DFT results

When ZnNi2WO6 (R3) is calculated with HSE06, the ε_∞ is 4.75, the n is 2.18, the linear birefringence is 0.075, the R (below E_g) is 0.138 and the electronic polarizability volume is 14.0 Å³ per formula unit.
When the (100) surface of TiCoGe (Pnma) (9.2 Å film) is calculated with PBEsol, the DOS within ~0.2 eV of E_F is 0.647 states/eV per atom.
We ran r²SCAN+rVV10 on NpCmPo6 (Amm2) and found that its μ_Np is 3.87 μ_B.
We ran HISS on CuAuInAlTe4 (I-4) and found that its calculated smallest direct gap is 1.177 eV.
We ran r²SCAN+rVV10 on niobium trisulphide-I and found that its crystallographic density D_x is 4.09 g/cm³, its formation energy with respect to competing phases is 21 meV/atom and its energy of cohesion is 4.95 eV per atom. In experiments on NbS3 (P-1), the density is 4.143 g/cm³ (distorted ZrSe3 type).
We ran r2SCAN on Ba5Y8Mn4O21 (I4/m) and found that its elastic shear modulus is 60 GPa and its E-modulus is 156 GPa.
When Cd5TeS4 (I-4m2) is calculated with r²SCAN+rVV10 shifted to the HSE06 gap, the calculated absorption threshold measured from the band-gap energy is 0.12 eV, the E_onset (direct absorption, α = 10/μm) is 3.16 eV, the linear absorption coefficient (direct transitions, 589 nm) is 3.7 per μm and the η_max of an ideal 0.5 μm thick solar cell (direct transitions only) is 27.5 %.
We ran r²SCAN+rVV10 on amorphous Ge15Se68Te17 (remark: a learned potential made the glass) and found that its dens. is 4.509 g/cm³, its E-modulus is 15.179 GPa, its mean coordination number (MCN) is 2.337, its mean bond length ⟨d⟩ is 2.443 Å and its formation energy is -0.042 eV per atom.
When non-crystalline Si–Mg–O–N (34.2 at.% Si, 9.6 at.% Mg, 12.4 at.% O and 43.8 at.% N) is calculated with r²SCAN+rVV10 (remark: a learned potential made the glass), the mass density ρ_m is 2.96 g/cm³.
We ran r²SCAN+U on Ca2NiIrO6 (C2/m) and found that its splitting between the top valence band and the next same-spin band is 0.15 eV.
When ThNiPb (F-43m) is calculated with r2SCAN, the incompressibility is 100 GPa.
When RhPt4Cu7 (P-3m1) is calculated with r²SCAN + SOC, the orbital magnetic moment of rhodium with spins along c is 0.020 μ_B.